Computed values

compound  space group  system  method  remark  result
Sr2YSbO6  P21/c  Si on Sb's site  r2SCAN with HSE06 band edges  further charges may be stable  emission FWHM at 300 K for electron capture in charge state 0 0.73 eV
BiGaSe₃  P2₁/m  (010) facet, 3.9 Å thick layer  PBEsol  -  mean distance to the closest neighbouring atom 2.452 Å; extent of the slab's atomic coordinates along the surface normal 3.250 Å; shortest nearest-neighbor distance 2.337 Å
La4CoAu2  C2/m  -  r²SCAN  -  mean net atomic charge of La from Bader analysis 1.18 e; mean net atomic charge of Co from Bader analysis -1.57 e; mean net atomic charge of Au from Bader analysis -1.57 e
Ti₂GeSi₃  Pmmn  Nᵢ defect  r²SCAN  -  N–host binding energy for a single guest atom -0.88 eV; volume occupied by a single inserted N atom 9.3 Å3; N-induced change in net cell magnetic moment (one atom added) 0.00 Bohr magnetons
CsAuF₃  C2/m  -  r²SCAN  -  hole effective mass along c 0.94 mₑ; hole effective mass along b 1.1 mₑ; effective mass of holes normal to the (100) plane 5.3 mₑ
MgGaAlTe₂Se₂  P1  -  r2SCAN+rVV10  -  mean phonon frequency ⟨ω⟩ for Mg atoms 234 1/cm; mean phonon frequency ⟨ω⟩ for Ga atoms 169 1/cm; mean phonon frequency ⟨ω⟩ for Al atoms 296 1/cm; mean phonon frequency ⟨ω⟩ for Te atoms 105 1/cm; mean phonon frequency ⟨ω⟩ for Se atoms 141 1/cm
YCuHfS₄  Imma  -  HSE06  -  calculated minimum direct band gap 0.99 eV; calculated fundamental gap including spin–orbit effects 0.99 eV; calculated lowest direct bandgap including spin-orbit interaction 0.99 eV
Li₂UPd₅  I4/mmm  -  r²SCAN  -  Vzz at the Li nucleus -0.03 ×10²¹ V/m²
BaCu₂P₄  Fddd  lattice parameters set to BaAu₂P₄ values  MACE-MPA-0 (machine-learned potential)  -  lowest optical phonon frequency at Γ (imaginary shown as negative) -32.39 1/cm
Cs₂TiW₃O₁₂  R3m  -  r²SCAN  -  volume 15.1 Å3/atom
AgMnAuO₄  Imma  -  r2SCAN+U  -  size of the spin moment per manganese atom with spin-orbit interaction included 2.58 Bohr magnetons
NaAg₂Cl₄  Imma  -  r2SCAN+rVV10  -  density of electronic states at εF 0.50 per eV per atom
ZrPd2  I4/mmm  -  r²SCAN  -  shear modulus μ 31.0 GPa; Young's modulus 87.4 GPa; transverse contraction ratio 0.41; calculated density 9.80 g/cm^3; incompressibility K 161 GPa; Ranganathan–Ostoja-Starzewski anisotropy index 42
ZnPSeS₂  C2/m  -  LMBJ  -  directional harmonic mean hole mass ⟨1/mh*⟩⁻¹ 0.797 mₑ
Tb₂OS₂  P2₁/c  -  r2SCAN shifted to the HSE06 gap  4f levels left out  photon energy at which the direct absorption coefficient reaches 1 μm⁻¹ 3.62 eV; calculated onset–gap separation (E_onset − E_gap) 0.13 eV; photon energy at which the direct absorption coefficient reaches 10 μm⁻¹ 4.07 eV; α_dir(589 nm) 0.00 per μm; ideal PCE at 0.5 μm absorber thickness (direct transitions only) 0.8 %
PbIn₂I₂Br₂  C2/m  -  r2SCAN+rVV10  -  layer exfoliation energy 17.2 meV/Å²; per-atom exfoliation energy 97 meV per atom; IE (monolayer) 5.74 eV; electron affinity of the monolayer 3.25 eV